Computed values

Compound	Space group	Case	Functional	Remark	Result	measured
Ba<sub>3</sub>Ru<sub>2</sub>O<sub>7</sub>	I4/mmm	j: 0.2, double counting: following, bands: r2scan, kelvin: 600	r²SCAN+DMFT at 600 K with J = 0.2 eV	-	proportion of states on the magnetic ions at the poorer edge of the DMFT band gap, defined as 0 if the gap is absent or set by a broad band 0.00 %	-
Mo<sub>3</sub>InO<sub>9</sub>	P6mm	uniaxial strain ε = +3.6% along [0001]	r2SCAN meta-GGA	-	near-Fermi-level density of states (DOS, window half-width ≈ 0.4 eV) 0.199 states/eV per atom; spin polarization around the Fermi energy 71.80 %; largest local spin magnetic moment μ<sub>spin</sub> 0.323 μ_B; E<sub>strain</sub> 3.033 meV/atom; axial stress under uniaxial loading (tensile positive) 1.929 GPa	-
vanadium monoxide	C2/m	(201) slab	r2SCAN meta-GGA	-	work function 3.48 eV	-
FeRh4AuGa2	P4/mmm	-	HSE12s	doubtful: it relaxed to a cell whose proportions differ from the given one's by over 8%	calculated energy band gap 0.00 eV	-
RhPt2Sn	P4/mmm	-	HSE06 hybrid DFT	-	lowest zone-center optical phonon frequency (negative if imaginary) 107.3 cm^-1	-
AmOBr3	C2/m	-	r²SCAN+rVV10	-	magnetization 0.34 T; spin polarization at E<sub>F</sub> 100 %	-
Sc<sub>2</sub>Cr<sub>4</sub>Fe<sub>3</sub>C<sub>3</sub>	C2/c	-	r2SCAN meta-GGA	-	Cr–C nearest-neighbor distance 1.92 Å; Sc–C nearest-neighbor distance 2.29 Å; d<sub>NN</sub>(Fe–Fe) 2.53 Å	-
MnPd4PtAs	P4/mmm	-	r²SCAN+SOC	-	spin magnetization 0.49 T	-
Cs<sub>2</sub>BaNpO<sub>5</sub>	Immm	-	r²SCAN shifted to the HSE06 gap	-	direct optical absorption onset E<sub>onset</sub> at 1 μm⁻¹ 4.86 eV; calculated absorption edge offset above E<sub>g</sub> 0.91 eV; direct optical absorption onset E<sub>onset</sub> at 10 μm⁻¹ 5.01 eV; direct-transition absorption coefficient α(589 nm) 0.00 per μm; ideal solar conversion efficiency of a 0.5 micron thick PV cell without phonon-assisted absorption 0.0 %	-
CrTiVO6	P42nm	-	r²SCAN+U	-	effective density of states at the valence band edge at 300 K 1.2e+20 cm^-3; energy separation to the next valence band of the same spin 0.00 eV; energy distance to the opposite-spin VBM 0.63 eV	-
rock-salt terbium antimonide	-	-	r²SCAN+rVV10	-	mean Tb Bader volume 18.6 Å³; mean Sb Bader volume 40.5 Å³	-
ordered InSb<sub>0.75</sub>As<sub>0.25</sub>	P-43m	Fe on the In site (Fe<sub>In</sub>)	the study of a defect (r²SCAN+rVV10, against HSE06's band edges)	-	ΔH<sub>f</sub> of the defect at E<sub>F</sub> = E<sub>VBM</sub> + E<sub>g</sub>/2 in its most favorable growth limit 1.22 eV	-
Na3NbO4	P2/c	-	r2SCAN meta-GGA	-	E<sub>hull</sub> 8 meV/atom; cohesive energy E<sub>c</sub> 5.06 eV atom⁻¹; density 3.90 g/cm3	Na3NbO4 (cubic): density 3.83 g/cm³
Gd<sub>4</sub>RhCd	F-43m	-	r2SCAN meta-GGA	-	mean Gd Bader volume 24.4 Å³; mean Rh Bader volume 31.3 Å³; mean Cd Bader volume 32.3 Å³	-
Pt<sub>2</sub>Pd<sub>5</sub>	C2/m	under biaxial strain of -2% in the (001) plane	WC	-	calculated energy band gap 0.00 eV	-
Ba<sub>3</sub>Si<sub>2</sub>B<sub>6</sub>O<sub>16</sub>	P-1	-	r2SCAN meta-GGA	-	Fröhlich polaron constant α of conduction electrons 2.96; E<sub>b</sub> (electron polaron) 179 meV; effective mass of the electron polaron 1.1 m_0; effective LO phonon energy ħω_LO 58 meV	-
BaCaAuTe<sub>3</sub>	Cmcm	-	r²SCAN+rVV10	-	N(E<sub>F</sub>) with SOC 0.52 per eV per atom	-
uranium oxytribromide	P4<sub>2</sub>/mnm	-	r²SCAN+rVV10	-	number of electrons in occupied 4p states per Br atom 5.1; mean energy of the filled bromine 4p states measured from the valence band edge -1.69 eV	-
I4/mmm ZrH2(112) on Fd-3m ZnFe2O4(110)	-	-	r²SCAN+rVV10 with HSE06 band edges	this method failed a lab check: a barrier's change between two metals on one substrate	n-type barrier height 0.900 eV; p-type barrier height 1.99 eV	-
Fr<sub>3</sub>RbNa<sub>2</sub>Bi<sub>2</sub>	P3m1	-	r²SCAN+rVV10	-	E<sub>hull</sub> 8 meV/atom; density 5.32 g/cm3; formation energy per atom including spin-orbit coupling -0.483 eV atom⁻¹	-
Li<sub>4</sub>MgGa	P6/mmm	-	r2SCAN meta-GGA	-	Re ε<sub>r</sub> at 633 nm wavelength -11; imaginary dielectric function ε<sub>2</sub>(633 nm) 10	-
Ta<sub>7</sub>V	Pmmm	-	r2SCAN meta-GGA	-	maximum distance from V to its first-shell neighbors 2.841 Å	-
RhSbO4	I41md	electrons	r²SCAN+SOC	The undoped crystal's own electrons and holes change the coefficient by 10 μV/K or more up to 10¹⁹ per cm³ at 900 K, and the second set's often at heavier doping and lower temperature too. Those values hang on the gap, and on giving electrons and holes the same relaxation time. r2SCAN usually makes a gap too narrow. HSE06 gives these bands a gap of 1.98 eV	(PF/τ)_max (300 K, abs(S) ≥ 100 μV/K) 2.9 ×10¹⁰ W/(m K² s); (PF/τ)_max (600 K, abs(S) ≥ 100 μV/K) 8.7 ×10¹⁰ W/(m K² s)	-
Al<sub>2</sub>SnO<sub>5</sub>	Cm	temperature: 300, grain: 1	Boltzmann equation in r²SCAN	-	direction-averaged lattice contribution to the thermal conductivity at 300 K from Boltzmann transport theory at the r2SCAN level 23.64 W/m·K; lowest directional κ<sub>L</sub> at 300 K (r2SCAN, phonon BTE) 11.96 W/m·K; κ<sub>L</sub> anisotropy (max/min) at 300 K from the r²SCAN phonon BTE 3.24; mean phonon Γ/ω at 300 K (r2SCAN BTE) 0.97 %; wave-like tunneling fraction of the lattice thermal conductivity at 300 K from the Boltzmann transport equation with r2SCAN 0.94 %; direction-averaged κ<sub>L</sub> (r2SCAN, phonon BTE, 300 K, grain size 1 nm) 1.60 W/m·K	-
ordered CaRh<sub>2</sub>Sn<sub>1.5</sub>Ge<sub>0.5</sub>	P-4m2	-	r2SCAN meta-GGA	-	average partial charge on calcium by Bader partitioning 1.45 e; average partial charge on rhodium by Bader partitioning -0.95 e; average partial charge on tin by Bader partitioning 0.29 e; average partial charge on germanium by Bader partitioning 0.01 e	-
SrNbNO<sub>2</sub>	Ima2	pressurized to 10 GPa	GGA-PBEsol	-	atomic volume 12.4 Å3/atom	-
Rb2NaUTe4	P2/m	-	r²SCAN+rVV10	-	cohesive energy E<sub>c</sub> 3.44 eV atom⁻¹; density 5.18 g/cm3; formation energy per atom including spin-orbit coupling -1.102 eV atom⁻¹	-
ordered In<sub>0.25</sub>Ga<sub>0.75</sub>P<sub>0.25</sub>Sb<sub>0.5</sub>As<sub>0.25</sub>	Pmm2	-	r2SCAN meta-GGA	without LO-TO splitting	highest-frequency Γ mode without LO–TO splitting 310 cm^-1	-
cesium aluminate	Fd-3m	at 300 kelvin	r2SCAN meta-GGA	-	lattice thermal conductivity 4.9 W/m·K; κ<sub>lat</sub> without phonon-isotope scattering 4.9 W/m·K; lattice thermal conductivity including grain-boundary scattering (100 nm grains) 4.7 W/m·K; lattice component of thermal diffusivity 2.6 mm²/s; C<sub>V</sub> per unit volume 1.89 MJ/(m³ K)	-
MgCu3Zn9	C2/m	-	r2SCAN meta-GGA	-	E<sub>f</sub> -0.09 eV atom⁻¹	-
RbAgThS3	Cmcm	-	r²SCAN+rVV10 shifted to the HSE06 gap	-	direct optical absorption onset E<sub>onset</sub> at 1 μm⁻¹ 3.62 eV; calculated absorption edge offset above E<sub>g</sub> 0.24 eV; direct optical absorption onset E<sub>onset</sub> at 10 μm⁻¹ 3.94 eV; direct-transition absorption coefficient α(589 nm) 0.00 per μm; ideal solar conversion efficiency of a 0.5 micron thick PV cell without phonon-assisted absorption 0.9 %	-
MgInAlO<sub>4</sub>	R3m	uniaxial strain ε = +2% along [0001]	HSE06+BSE	-	refractive index at λ = 589 nm from the Bethe–Salpeter equation 1.902	-